ordered Hf0.5Zr0.5O2 in I4_1/amd
functional: DFT-LDA
volume of the unit cell (24 atoms): 251.2 Å³